At the r2SCAN level, BLi3N2 (space group P21/c) shows a field gradient Vzz (B) of -3.60 ×10²¹ V/m², a field gradient's asymmetry (B) of 0.02, a quadrupole coupling size (B) of 3.53 MHz and a highest NQR line (B) of 1.76 MHz.

According to r2SCAN, AuGa2IrLa (space group P4/nmm) has a field gradient Vzz (La) of 7.33 ×10²¹ V/m², a field gradient's asymmetry (La) of 0.00, a quadrupole coupling size (La) of 36.5 MHz and a highest NQR line (La) of 7.82 MHz.